DFT results

NiTi2Si2 [P4/mbm]; TM; unit cell volume: 136.2 Å³; number of formula units Z: 2; volume per atom: 13.62 Å³
VO [P63/mmc]; HSEsol; volume of the unit cell: 37.88 Å³; number of atoms in the cell: 4
Ir4Pt2PbNaKB7N7Te12 [P3]; r2SCAN+rVV10; cell volume V (Z = 1): 754.2 Å³
La2NbAg [P4/nmm]; DFT (r2SCAN); unit cell volume: 689.8 Å³; number of formula units Z: 6
MnFrP [P4/nmm]; r2SCAN+rVV10; cell volume: 167.9 Å³; number of atoms in the cell: 6
TiMg7 [P-6m2]; SevenNet-l3i5 (machine-learned potential); unit cell volume (Z = 1): 176.0 Å³
Pd3Zr25Ge12 [I4/mcm]; DFT (r2SCAN); unit cell volume (160 atoms): 3162 Å³; volume per atom: 19.76 Å³
BiPo2O5F [P3m1]; DFT (r2SCAN); unit cell volume (9 atoms): 127.6 Å³
InNi2Sc2 [P4/mbm]; DFT (r2SCAN); unit-cell volume (10 atoms): 168.8 Å³; volume per atom: 16.88 Å³
Rh3IrMn2Ta2 [Fmmm]; DFT (r2SCAN) (remark: doubtful: it relaxed to a cell whose proportions differ from the given one's by over 8%); unit cell volume: 473.6 Å³; number of formula units Z: 4
C8H4N2 [Pmn21]; r2SCAN+rVV10; unit-cell volume (Z = 2): 318.4 Å³
PbSc [P21/m]; r2SCAN+SOC; unit cell volume: 100.0 Å³; number of atoms in the cell: 4
InAlSe3 [R-3]; DFT-PBEsol; unit cell volume (hexagonal axes): 684.3 Å³; number of formula units Z: 6
BiAgCuO3 [Pc]; DFT-PBEsol; unit cell volume: 335.0 Å³; number of formula units Z: 4
As2Te2Se [P21/c]; r2SCAN+D4; unit cell volume: 589.6 Å³; number of atoms in the cell: 20; volume per atom: 29.48 Å³
Zn5Sr [F-43m]; PET-OMat-S (machine-learned potential); volume of the unit cell (Z = 4): 471.2 Å³; volume per atom: 19.63 Å³